DFT results

Crystal & Space group & Functional & Result \\
\hline
Bi$_{2}$Sn$_{3}$In$_{2}$ & #58 & r²SCAN+rVV10 & unscreened Drude plasma energy 5.25 eV; minimum unscreened plasma energy over polarizations 4.08 eV; lowest plasmon frequency 13.22 eV; plasmonic quality factor −ε$_{1}$/ε$_{2}$ at 633 nm 1.4; solar absorptance α$_{s}$ (opaque) 17 %; visible transmittance T$_{vis}$ at a film thickness of 10 nm 13 % \\
CuZr$_{4}$O$_{2}$ & #63 & r2SCAN & unscreened Drude plasma energy 3.34 eV; minimum unscreened plasma energy over polarizations 2.74 eV; lowest plasmon frequency 14.84 eV; solar absorptance α$_{s}$ (opaque) 43 %; visible transmittance T$_{vis}$ at a film thickness of 10 nm 22 %; hyperbolic spectral bandwidth Δ(ħω) 0.00 eV \\